DFT results

r2SCAN+rVV10 with HSE06 band edges gives interstitial Se in GeSeS (P21/c) (in the growth that favours it most) an E_form (E_F at midgap) of 0.85 eV.
r2SCAN predicts that Ba1 F6 Zn1 (R3̄m) has a principal EFG component V_zz at the Ba site of -1.82 ×10²¹ V/m², an asymmetry parameter of the electric field gradient at Ba of 0.00, a Ba NQCC (absolute value) of 10.4 MHz, a highest Ba NQR frequency of 5.20 MHz, a principal EFG component V_zz at the Zn site of -0.47 ×10²¹ V/m² and an asymmetry parameter of the electric field gradient at Zn of 0.00.